Computed values

r2SCAN meta-GGA gives NiAu5Zn4 (P4/mmm) a mean Bader effective charge QB of Ni of 0.31 e, a mean Bader effective charge QB of Au of -0.57 e and a mean Bader effective charge QB of Zn of 0.63 e.
r²SCAN+rVV10 gives BaAg2Te2Se6 (P-1) a mean Bader effective charge QB of Ag of 0.36 e, a mean Bader effective charge QB of Ba of 1.45 e, a mean Bader effective charge QB of Te of 0.80 e and a mean Bader effective charge QB of Se of -0.63 e.
r2SCAN meta-GGA gives Ba2AlTe3O12 (R-3m) a mean Bader effective charge QB of Ba of 1.70 e, a mean Bader effective charge QB of Al of 2.60 e, a mean Bader effective charge QB of Te of 3.25 e and a mean Bader effective charge QB of O of -1.31 e.
r2SCAN meta-GGA gives La3Au2In9 (Immm) a mean Bader effective charge QB of La of 1.40 e, a mean Bader effective charge QB of Au of -1.09 e and a mean Bader effective charge QB of In of -0.22 e.
r²SCAN+rVV10 predicts that Sr3AlP3 (Pnma) has a mean Bader effective charge QB of Sr of 1.42 e, a mean Bader effective charge QB of Al of 2.01 e and a mean Bader effective charge QB of P of -2.09 e.
r2SCAN meta-GGA predicts that Zr4NiRu3 (Pmmm) has a mean Bader effective charge QB of Zr of 1.50 e, a mean Bader effective charge QB of Ni of -1.15 e and a mean Bader effective charge QB of Ru of -1.62 e.
r2SCAN meta-GGA predicts that ScNi6In6 (Immm) has a mean Bader effective charge QB of Sc of 1.50 e, a mean Bader effective charge QB of Ni of -0.38 e and a mean Bader effective charge QB of In of 0.13 e.
r²SCAN+U predicts that MnHfF6 (Fm-3m) has a mean Bader effective charge QB of Mn of 1.71 e, a mean Bader effective charge QB of Hf of 2.94 e and a mean Bader effective charge QB of F of -0.77 e.
r2SCAN meta-GGA gives Sr2AgGe (Fm-3m) a mean Bader effective charge QB of Sr of 1.32 e, a mean Bader effective charge QB of Ag of -0.92 e and a mean Bader effective charge QB of Ge of -1.73 e.
r²SCAN+U gives Ca2V(PO4)(P2O7) (P2_1/c) a mean Bader effective charge QB of Ca of 1.69 e, a mean Bader effective charge QB of V of 2.05 e, a mean Bader effective charge QB of P of 3.87 e and a mean Bader effective charge QB of O of -1.55 e.
r2SCAN meta-GGA predicts that Y2CoNi2 (Immm) has a mean Bader effective charge QB of Y of 1.50 e, a mean Bader effective charge QB of Co of -0.70 e and a mean Bader effective charge QB of Ni of -1.15 e.
r²SCAN+rVV10 gives NbIrSe4 (Cm) a mean Bader effective charge QB of Ir of 0.09 e, a mean Bader effective charge QB of Nb of 1.69 e and a mean Bader effective charge QB of Se of -0.45 e.
r2SCAN meta-GGA gives Pd2Pt5Zn2 (C2/m) a mean Bader effective charge QB of Pd of 0.06 e, a mean Bader effective charge QB of Pt of -0.31 e and a mean Bader effective charge QB of Zn of 0.73 e.
r2SCAN meta-GGA gives TiNb14In (P4/mmm) a mean Bader effective charge QB of Ti of 0.94 e, a mean Bader effective charge QB of Nb of -0.01 e and a mean Bader effective charge QB of In of -0.77 e.
r²SCAN+rVV10 gives C5H12N8O8 (I-4) a mean Bader effective charge QB of C of 0.28 e, a mean Bader effective charge QB of H of 0.24 e, a mean Bader effective charge QB of O of -0.53 e and a mean Bader effective charge QB of N of -0.01 e.
r2SCAN meta-GGA gives Sr3LaIr8 (R3m) a mean Bader effective charge QB of Sr of 1.32 e, a mean Bader effective charge QB of La of 1.55 e and a mean Bader effective charge QB of Ir of -0.69 e.
r2SCAN meta-GGA gives LuOs3B2 (P6/mmm) a mean Bader effective charge QB of Lu of 1.69 e, a mean Bader effective charge QB of Os of -0.41 e and a mean Bader effective charge QB of B of -0.23 e.
r²SCAN+rVV10 gives Na4GeSe4·14H2O (C2) a mean Bader effective charge QB of Na of 0.89 e, a mean Bader effective charge QB of Ge of 1.09 e, a mean Bader effective charge QB of O of -1.25 e, a mean Bader effective charge QB of H of 0.59 e and a mean Bader effective charge QB of Se of -0.92 e.
r²SCAN+U+rVV10 predicts that Ti2Br3Cl3 (Pm) has a mean Bader effective charge QB of Ti of 1.83 e, a mean Bader effective charge QB of Br of -0.57 e and a mean Bader effective charge QB of Cl of -0.65 e.
r2SCAN meta-GGA gives NbWNi14 (P4/mmm) a mean Bader effective charge QB of Nb of 1.30 e, a mean Bader effective charge QB of W of 0.84 e and a mean Bader effective charge QB of Ni of -0.15 e.
r2SCAN meta-GGA gives LaRu2Zn2C (P4/mmm) a mean Bader effective charge QB of La of 1.55 e, a mean Bader effective charge QB of Ru of -0.10 e, a mean Bader effective charge QB of Zn of -0.14 e and a mean Bader effective charge QB of C of -1.06 e.
r2SCAN meta-GGA predicts that ScAu4In (C2/m) has a mean Bader effective charge QB of Sc of 1.71 e, a mean Bader effective charge QB of Au of -0.63 e and a mean Bader effective charge QB of In of 0.83 e.
r2SCAN meta-GGA gives Hf2AlN (R-3m) a mean Bader effective charge QB of Hf of 1.44 e, a mean Bader effective charge QB of Al of -0.91 e and a mean Bader effective charge QB of N of -1.98 e.
r²SCAN+U gives Al3CrO6 (Pc) a mean Bader effective charge QB of Al of 2.59 e, a mean Bader effective charge QB of Cr of 1.86 e and a mean Bader effective charge QB of O of -1.60 e.